DFT results

| Formula | Symmetry | Method | Remark | Result |
|---|---|---|---|---|
| PrAlSi$_2$ | P$\bar{3}$m1, no. 164 | r2SCAN | - | elastic constant C$_{11}$ 134 GPa; elastic constant C$_{12}$ 64.4 GPa; elastic constant C$_{13}$ 50.8 GPa; elastic constant C$_{33}$ 129 GPa; elastic constant C$_{44}$ 53.5 GPa; elastic constant C$_{14}$ 13.8 GPa |
| Mn$_9$CoPt$_2$ | P$\bar{3}$m1, no. 164 | TM | not the ground state; doubtful: it includes the strain energy of another functional's geometry | formation energy per atom 0.01 eV atom⁻¹ |